DFT results

Q: What does r²SCAN+U give for the (100) facet of AgMo3O6(PO4)2 in P21/m, No. 11 (Ag termination above O, from the bulk band edges)?
A: The surface ionization energy is 6.61 eV.

Q: What does hybrid DFT (HSE06) give for the (10-1) facet of barium tin sulfide (Ba2SnS4) in P21/c, No. 14 (2 S termination above S, from the bulk band edges)?
A: The surface ionization energy is 6.47 eV.

Q: What does DFT (r2SCAN) give for the (10-10) facet of BaCdPF in P63mc, No. 186?
A: The surface ionization energy is 3.72 eV.

Q: What does HSE12s+SOC give for the (11-20) facet of Zn4S3Te in R3m, No. 160 (film thickness 7.8 Å)?
A: The surface ionization energy is 5.98 eV.

Q: What does r²SCAN+rVV10 give for the (11-20) facet of silver bismuth oxide (Ag3BiO3) in R3c, No. 161?
A: The surface ionization energy is 5.40 eV.

Q: What does DFT (r2SCAN) give for the (010) surface of ScGa3N4 in Cm?
A: The surface ionization energy is 5.08 eV.

Q: What does DFT (r2SCAN) give for the (100) surface of RbCuO2 in C2/c (12.7 Å film)?
A: The surface ionization energy is 4.49 eV.

Task: estimate the hybrid DFT (HSE06) result for the (112) facet of Zr3GeO8 in I-42m, No. 121 (O termination above O and 2 O, from the bulk band edges).
Answer: surface ionization energy 8.15 eV

Q: What does DFT (r2SCAN) give for the (10-14) facet of Na5PI2 in R-3m, No. 166?
A: The surface ionization energy is 2.79 eV.

Q: What does DFT (r2SCAN) give for the (100) surface of Ba3HfO5 in I4/mcm?
A: The surface ionization energy is 2.72 eV.

Task: estimate the hybrid DFT (HSE06) result for the (010) surface of Cs2Li2GeO4 in P-1 (ending in CsO over Li, from the bulk band edges).
Answer: surface ionization energy 4.15 eV

Task: estimate the DFT (r2SCAN) result for the (100) facet of sodium yttrium borohydride (NaY(BH4)4) in C2221, No. 20 (half a plane of H termination above 2 H (out of B2H2), 2 B (out of B2H2), 2 H, half a plane of H and 2 H, from the bulk band edges).
Answer: surface ionization energy 9.37 eV

Q: What does hybrid DFT (HSE06) give for the (102) facet of silver copper aluminum selenide (AgCuAl2Se4) in I-42m, No. 121 (Se termination above AgCuAl2Se2, from the bulk band edges)?
A: The surface ionization energy is 5.88 eV.

Task: estimate the DFT (r2SCAN) result for the (10-11) facet of zirconium tin oxide (ZrSn2O6) in P-31m, No. 162.
Answer: surface ionization energy 7.23 eV

Q: What does DFT (r2SCAN) give for the (10-10) facet of strontium gallium nitride (Sr3GaN3) in P63/m, No. 176 (Sr termination above N and Sr, from the bulk band edges)?
A: The surface ionization energy is 3.05 eV.

Task: estimate the TASK result for the (101) facet of palladium(II) sulfide (PdS) in P42/mmc, No. 131 (film thickness 12.1 Å).
Answer: surface ionization energy 5.51 eV